DFT results

* rhombohedral Ga₂Al₂C₃ (R3̄m): G0W0 from r2SCAN N_v*K* (electrons, G_0W_0) 3.4, minimum eigenvalue of the G0W0 electron effective mass tensor 0.28 m_e, G₀W₀ conduction-band effective mass in the heavy-mass direction 0.49 m_e, assured electron Fermi-surface complexity factor N_v*K* at the G₀W₀ level 3.4, assured G0W0 electron DOS effective mass 0.73 m_e